DFT results

[r2SCAN] PtZn8Ga2 (C2/m): imaginary part of the interband dielectric function at 0.5 eV = 126, imaginary part of the interband dielectric function at 0.75 eV = 88, imaginary part of the interband dielectric function at 1 eV = 68, imaginary part of the interband dielectric function at 1.25 eV = 52, imaginary part of the interband dielectric function at 1.5 eV = 40, imaginary part of the interband dielectric function at 2 eV = 28
[r²SCAN+rVV10] C11H14BrKN4O2Pt (C2/m): energy above the hull (EAH) = 220 meV atom⁻¹, crystal binding energy relative to isolated atoms = 4.68 eV atom⁻¹, mass per unit volume = 2.53 g/cc, formation energy per atom including spin-orbit coupling = -0.238 eV atom⁻¹
[r2SCAN] Ag3In2Sn2 (C2/m): silver 4d occupation number per atom = 9.8, DOS-weighted average of E − EF over occupied Ag 4d states = -5.38 eV, indium 5s occupation number per atom = 1.3, DOS-weighted average of E − EF over occupied In 5s states = -5.57 eV, indium 5p occupation number per atom = 2.1, DOS-weighted average of E − EF over occupied In 5p states = -3.66 eV
[r2SCAN] BaIn3Pd2 (Cmcm): electric field gradient Vzz at Ba = -9.20 ×10²¹ V/m², quadrupole asymmetry parameter for barium = 0.29, Ba quadrupolar coupling magnitude = 52.5 MHz, highest nuclear quadrupole resonance frequency of barium = 26.6 MHz, electric field gradient Vzz at Pd = -4.10 ×10²¹ V/m², quadrupole asymmetry parameter for palladium = 0.48
[r2SCAN] Au3TiZn (C2/m): Zn quadrupolar coupling magnitude = 5.91 MHz, highest nuclear quadrupole resonance frequency of zinc = 1.75 MHz
[r2SCAN] Ba2Fe2Ge2N (C2/m): germanium 4p occupation number per atom = 3.5, DOS-weighted average of E − EF over occupied Ge 4p states = -2.12 eV, nitrogen 2p occupation number per atom = 4.3, DOS-weighted average of E − EF over occupied N 2p states = -3.88 eV
[r²SCAN+rVV10] RhSbS4 (C2/m), at 300 K: median heat-carrier speed in the most thermally conductive direction = 3.0 km/s, κ-weighted median phonon lifetime for transport along the most conductive direction = 26 ps
[r²SCAN+U] K3Fe2O4 (Fdd2) (remark: without LO-TO splitting): highest optical phonon frequency at Γ = 667 cm-1
[HSE06+BSE] O6SnTi2 (P-31m): lowest direct exciton binding energy = 0.458 eV, BSE refractive index at 589 nm = 2.460
[r2SCAN] Pd8TaTi2 (C2/m): volume-specific absorption cross-section σ_abs/V of a small sphere in H₂O (400–700 nm) = 8.9 μm²/μm³, volume-specific absorption cross-section σ_abs/V of a small sphere in H₂O (700–1350 nm) = 4.2 μm²/μm³
[r²SCAN with HSE06 band edges] BeCdSi2P4 (I-4), P vacancy: number of unpaired electrons in the +1 charge state = 0.00, number of unpaired electrons in the 0 charge state = 1, number of unpaired electrons in the -1 charge state = 0.00
[r²SCAN+rVV10] P63/mcm Hf5Al3N(10-10) on P-6m2 WC(10-11): work of separation = 3.80 J/m^2, shortest film–substrate distance = 2.06 angstrom, contact potential difference (CPD) = 0.42 eV